Calculated properties

Formula	Space group	Functional	Remark	Net magnetic moment per formula unit [μB]
Ni$_8$Ir$_3$	C2/m, No. 12	r2SCAN	the magnetic order is undecided	6.85
SnVPtS$_6$	Cm, No. 8	HSE06+D3(BJ)	another spin order may be lower	1.00
TiP	P6$_3$/mmc, No. 194	r2SCAN	-	0.00
SrCoGe	P2$_1$2$_1$2$_1$, No. 19	PBE	-	0.00